{"formula": "orthorhombic sodium gold antimonide (Na2AuSb)", "sg": "No. 63", "xc": "r2SCAN+rVV10", "calculated least direct gap slope with log volume [eV]": 0.15, "hydrostatic bulk modulus [GPa]": 29.8}
{"formula": "stibivanite (VSb2O5)", "sg": "C2/c", "xc": "r2SCAN+U", "calculated least direct gap slope with log volume [eV]": 1.25, "log moment slope with log volume": 0.10, "hydrostatic bulk modulus [GPa]": 22.1}
{"formula": "monoclinic strontium tantalum nitride (Sr2TaN3)", "sg": "No. 15", "xc": "DFT (r2SCAN)", "calculated least direct gap slope with log volume [eV]": 0.86, "hydrostatic bulk modulus [GPa]": 74.7}
{"formula": "orthorhombic vanadium oxide (V3O7)", "sg": "No. 59", "xc": "r2SCAN+U+rVV10", "calculated least direct gap slope with log volume [eV]": 0.78, "log moment slope with log volume": 0.07, "hydrostatic bulk modulus [GPa]": 49.1}